crystal, symmetry, theory, result
hexagonal AlPdY, P-62m, DFT (PBE), unit-cell volume 180.9 Å³; number of atoms in the cell 9
CoRh2Ru2, R3m, MACE-MPA-0 (machine-learned potential), unit-cell volume (hexagonal axes) 203.9 Å³; number of atoms in the cell 15; volume per atom 13.60 Å³